Simulation summary

At the GGA-PBEsol level, Hf3ZrW4Ag4 [I4mm] shows a conventional cell volume of 421.3 Å³ and a number of formula units Z of 2.

At the r²SCAN level, SrCaMgS3 [C2/c] shows a conventional cell volume (24 atoms) of 547.9 Å³.

According to RPBE, LaBiFe2O6 [R3] has a conventional cell volume (hexagonal axes) of 391.4 Å³ and a number of formula units Z of 3.

According to r²SCAN, rhombohedral Ac₂H₄Te [R3̄m] has a conventional cell volume (hexagonal axes) of 396.3 Å³ and a number of atoms in the cell of 21.

According to PET-OMat-S (machine-learned potential), tetragonal lithium iron phosphide LiFeP [P4/nmm] has a conventional cell volume (6 atoms) of 79.80 Å³.

According to mBEEF, SrMgAl4 [P6/mmm] has a conventional cell volume of 134.1 Å³, a number of atoms in the cell of 6 and a volume per atom of 22.35 Å³.

At the HSE level, rhombohedral RbZnSeH [R3̄m] shows a conventional cell volume (hexagonal axes) of 566.0 Å³ and a number of formula units Z of 6.

At the r²SCAN level, delafossite AgAlO2 [R-3m] shows a conventional cell volume (hexagonal axes) of 132.0 Å³, a number of formula units Z of 3 and a volume per atom of 11.00 Å³.

According to PBEsol+U, monoclinic copper cadmium tin oxide Cu₂CdSnO₄ [C2/m] has a conventional cell volume (16 atoms) of 221.2 Å³ and a volume per atom of 13.82 Å³.

At the r2SCAN+U level, monoclinic gallium vanadium oxide Ga₂V₃O₈ [C2/c] shows a conventional cell volume of 560.0 Å³ and a number of atoms in the cell of 52.

At the PBEsol+D3 level, SnMgO2 [P4mm] (remark: doubtful: it relaxed to a cell whose proportions differ from the given one's by over 8%) shows a conventional cell volume of 66.22 Å³ and a number of formula units Z of 1.

According to GGA-PBEsol, CoCu2 [I4/mmm] has a conventional cell volume (Z = 2) of 66.68 Å³ and a volume per atom of 11.11 Å³.

According to GGA-PBEsol, LaAuGe [P63mc] has a conventional cell volume of 137.7 Å³ and a number of atoms in the cell of 6.

According to GGA-PBEsol, monoclinic Sc-Pd-Pt-Zn compound Sc₂PdPt₃Zn₃ [Cm] has a conventional cell volume of 274.2 Å³ and a number of formula units Z of 2.

At the r²SCAN level, triclinic KSb₂Se₄ [P1̄] shows a conventional cell volume (Z = 2) of 433.6 Å³.

According to r2SCAN+rVV10, orthorhombic Ho-Au compound HoAu₃ [Pmmn] has a conventional cell volume (8 atoms) of 153.0 Å³.

At the SevenNet-l3i5 (machine-learned potential) level, rhombohedral titanium gallium oxide TiGaO₃ [R3c] shows a conventional cell volume (hexagonal axes) of 317.6 Å³, a number of formula units Z of 6 and a volume per atom of 10.59 Å³.

At the MACE-MPA-0 (machine-learned potential) level, trigonal Pd-Au-Ga compound PdAu₃Ga₆ [P3m1] shows a conventional cell volume of 194.2 Å³, a number of formula units Z of 1 and a volume per atom of 19.42 Å³.

At the GGA-PBEsol level, monoclinic Ti₂Nb₂CN₃ [C2/m] shows a conventional cell volume (16 atoms) of 161.4 Å³.

At the OFR2 level, η-AuSn4 [Ccce] shows a conventional cell volume (Z = 4) of 498.3 Å³.

At the r2SCAN+U level, trigonal chromium niobium oxide Cr₃Nb₆O₁₁ [P3̄m1] shows a conventional cell volume of 241.0 Å³ and a number of atoms in the cell of 20.

According to vdW-DF-C09, tetragonal barium magnesium hydride BaMg₂H₆ [P4/mmm] has a conventional cell volume (Z = 1) of 124.7 Å³ and a volume per atom of 13.86 Å³.

At the r²SCAN level, cubic Mg-Pt compound MgPt₃ [Pm3̄m] shows a conventional cell volume of 60.64 Å³, a number of formula units Z of 1 and a volume per atom of 15.16 Å³.

According to r²SCAN, La2O2(C4O4) [C2/m] has a conventional cell volume (24 atoms) of 322.8 Å³.

At the PET-OMat-S (machine-learned potential) level, tetragonal Ta-Nb-Zn-Ni compound TaNbZnNi [P4mm] shows a conventional cell volume (Z = 1) of 61.38 Å³ and a volume per atom of 15.35 Å³.

At the r²SCAN level, tetragonal Sr-Au-Al compound SrAu₃Al₄ [P4/mmm] shows a conventional cell volume (Z = 1) of 161.1 Å³.

At the MACE-MPA-0 (machine-learned potential) level, orthorhombic HfZr₂GeO₈ [Pmmm] shows a conventional cell volume of 148.1 Å³ and a number of atoms in the cell of 12.

At the HSE level, rock-salt uranium monoxide shows a conventional cell volume (Z = 4) of 116.5 Å³.

According to PET-OMAD-S (machine-learned potential), CdHg3S2TeSe [Amm2] has a conventional cell volume of 452.2 Å³ and a number of atoms in the cell of 16.

According to r²SCAN, trigonal beryllium zinc telluride BeZn₂Te₃ [P3m1] has a conventional cell volume of 159.6 Å³ and a number of formula units Z of 1.

According to r²SCAN, tetragonal Ta-W-Ru-Co compound TaWRu₂Co₄ [P4mm] has a conventional cell volume of 100.0 Å³ and a number of formula units Z of 1.

According to r²SCAN, L12 lanthanum tristannide [Pm3̄m] has a conventional cell volume (Z = 1) of 110.6 Å³.